Cu2LiS3SeTa (space group Cm) | SevenNet-0 (machine-learned potential) | unit-cell volume: 383.2 Å³ | number of atoms in the cell: 16
Cs3O6RbSeW (space group P3) | LDA | unit-cell volume: 279.2 Å³ | number of atoms in the cell: 12
AsLaRu2Si (space group I4mm) | r2SCAN+SOC | unit-cell volume: 182.0 Å³ | number of atoms in the cell: 10
Sr3Zn4 (space group Immm) | r²SCAN | unit-cell volume: 402.0 Å³ | number of atoms in the cell: 14
ordered InP0.75As0.25 (space group P3m1) | HSE06 | unit-cell volume (8 atoms): 210.9 Å³ | volume per atom: 26.36 Å³
FeMoV6 (space group P4/mmm) | PBEsol | unit-cell volume (8 atoms): 102.6 Å³
C2SiTa (space group P3m1) | PBE | unit-cell volume: 148.6 Å³ | number of atoms in the cell: 12
BiS3Sb (space group Cm) | LDA | unit-cell volume: 466.7 Å³ | number of atoms in the cell: 20 | volume per atom: 23.34 Å³